Computed values

crystal	space group	system	functional	result
Sr2GeO4	Pna21, No. 33	interstitial Ni atom	r²SCAN, against HSE06's band edges	donor ionization energy 1.67 eV; EA − EV 4.49 eV; depth ΔE of the deepest defect level from the closer of Ec and Ev 2.27 eV
MnPd2O6	P-31m	-	r²SCAN+rVV10	Pugh's ratio B/G 1.58; vl 4.93 km/s; transverse acoustic velocity 2.89 km/s; Debye velocity 3.21 km/s; Debye temperature 430 K; minimum phonon thermal conductivity 1.2 W/mK